compound & theory & remark & result \\
\hline
BaMg2Bi2(0001) (P-3m1)/HfS2(0001) (P-3m1) heterostructure & r2SCAN+rVV10 with HSE06 band edges & - & barrier height for holes going from BaMg2Bi2 to HfS2 2.17 eV; barrier height for electrons going from HfS2 to BaMg2Bi2 0.893 eV \\
Ba2NF(10-14) (R-3m)/Cs2Se3(010) (Cmc21) heterostructure & r2SCAN+rVV10 with HSE06 band edges & - & barrier height for holes going from Ba2NF to Cs2Se3 0.718 eV; barrier height for electrons going from Cs2Se3 to Ba2NF 0.919 eV \\
R-3 CrBr3(0001) on R-3m NiBr2(0001) & r2SCAN+rVV10 with HSE06 band edges & - & barrier height for holes going from CrBr3 to NiBr2 -0.281 eV; barrier height for electrons going from NiBr2 to CrBr3 -0.561 eV \\
CdBr2(0001) (P63mc) [4H polytype]/La2O2S(0001) (P-3m1) heterostructure & r2SCAN+rVV10 with HSE06 band edges & - & barrier height for holes going from CdBr2 to La2O2S -2.47 eV; barrier height for electrons going from La2O2S to CdBr2 -2.66 eV \\
MgBr2(0001) (P-3m1)/GeSe(100) (Pnma) heterostructure & r2SCAN+rVV10 with HSE06 band edges & - & barrier height for holes going from MgBr2 to GeSe -3.07 eV; barrier height for electrons going from GeSe to MgBr2 1.06 eV \\
I-42d CuInS2(110) on P-4m2 Ga2AsP(100) [zincblende (110)] & r2SCAN+rVV10 with HSE06 band edges & not checked against measurements & barrier height for holes going from CuInS2 to Ga2AsP -0.38 eV; barrier height for electrons going from Ga2AsP to CuInS2 -0.96 eV \\
BaSi2O5(100) (Pnma)/SnO2(100) (P42/mnm) heterostructure & r2SCAN+rVV10 with HSE06 band edges & - & barrier height for holes going from BaSi2O5 to SnO2 -0.644 eV; barrier height for electrons going from SnO2 to BaSi2O5 3.18 eV \\
CsICl2(01-12) (R-3m)/Ba3Nb2O8(01-12) (R-3m) heterostructure, lattice match 3 & r2SCAN+rVV10 with HSE06 band edges & - & barrier height for holes going from CsICl2 to Ba3Nb2O8 0.515 eV; barrier height for electrons going from Ba3Nb2O8 to CsICl2 -2.47 eV \\
GdScO3(100) (Pnma)/NaMgF3(001) (Pnma) heterostructure & r2SCAN+rVV10 with HSE06 band edges & 4f levels left out & barrier height for holes going from GdScO3 to NaMgF3 3.62 eV; barrier height for electrons going from NaMgF3 to GdScO3 0.29 eV \\
CaIn2P2(10-10) (P63/mmc)/AuBr(001) (P42/ncm) heterostructure & r2SCAN+rVV10 with HSE06 band edges & - & barrier height for holes going from CaIn2P2 to AuBr 1.88 eV; barrier height for electrons going from AuBr to CaIn2P2 0.52 eV \\
Nb2O5(111) (C2/c)/CaZnF4(112) (I41/a) heterostructure & r2SCAN+rVV10 with HSE06 band edges & - & barrier height for holes going from Nb2O5 to CaZnF4 2.17 eV; barrier height for electrons going from CaZnF4 to Nb2O5 -1.55 eV \\
NaCl(100) (Fm-3m)/MgTi2O5(001) (Cmcm) heterostructure & r2SCAN+rVV10 with HSE06 band edges & - & barrier height for holes going from NaCl to MgTi2O5 -1.22 eV; barrier height for electrons going from MgTi2O5 to NaCl 1.02 eV \\